## FeCoNi3 (No. 107)
GGA-PBEsol results
second-order elastic constant C13: 173.2 GPa
second-order elastic constant C33: 316.8 GPa
second-order elastic constant C44: 135.9 GPa
maximum site-projected spin moment: 2.512 Bohr magnetons
Voigt-Reuss-Hill Poisson ratio ν_VRH: 0.306
v_L (polycrystal): 6.197 km/s

## KBe2AlF8 (No. 166)
r²SCAN results
electric field gradient (EFG) V_zz at potassium nuclei: 3.02 ×10²¹ V/m²
asymmetry parameter η of the K EFG tensor: 0.00
magnitude of the K quadrupole coupling constant: 4.41 MHz
highest K NQR frequency: 2.20 MHz
electric field gradient (EFG) V_zz at beryllium nuclei: -0.47 ×10²¹ V/m²
asymmetry parameter η of the Be EFG tensor: 0.00

## MgIn2GeO6 (No. 146)
GGA-PBEsol results
reciprocal of the direction-averaged inverse hole effective mass: 1.913 m₀
shear modulus (VRH average): 79.92 GPa
E_VRH: 204.6 GPa
second-order elastic constant C11: 303.5 GPa
second-order elastic constant C12: 134.7 GPa

## ScHBrCl (No. 186)
r2SCAN+rVV10 results
specific isochoric heat capacity c_v at T = 298 K: 0.452 J/g·K